Calculated properties

| compound | symmetry | system | method | volume [Å³ per atom] |
|---|---|---|---|---|
| Cu5InF8 | R-3m, No. 166 | - | r2SCAN | 13.1 |
| MgYPdCu | F-43m, No. 216 | - | r2SCAN | 18.6 |
| CuAu-ordered Ga0.5Al0.5N | - | - | PBEsol | 10.9 |
| Ba6PdAu2 | Pnnm | - | r2SCAN | 48.0 |
| LaTiC | Pmmn | - | optB88-vdW | 20.6 |
| CeTe2Se | Cmcm | - | r2SCAN+rVV10 | 29.3 |
| Y5Ru2Pt | I4/mcm, No. 140 | - | r2SCAN | 23.8 |
| ordered In0.5Ga0.5P | P3m1, No. 156 | superlattice, 2/2 stacking | PBEsol | 22.7 |
| ordered La2Ge0.5Si0.5Se | Imma, No. 74 | - | r2SCAN+rVV10 | 29.7 |
| Sr6BiAs2I3 | C2/m, No. 12 | - | r2SCAN+rVV10 | 37.0 |
| Ge11Si3Se20S8 | P222, No. 16 | - | HSEsol | 39.6 |
| KNiSnS3 | P21/m, No. 11 | - | r2SCAN | 23.6 |
| V2GaC | P63/mmc, No. 194 | +1% biaxial strain parallel to (0001) | r2SCAN+D3(BJ)-ATM+SOC | 11.8 |
| Ti5Sn3Si | P63/mcm, No. 193 | - | r2SCAN | 17.9 |
| Cu4Co5Se8 | P4/mmm, No. 123 | - | r2SCAN | 17.8 |
| BaZn6Al2 | P4/mmm, No. 123 | - | r2SCAN | 18.8 |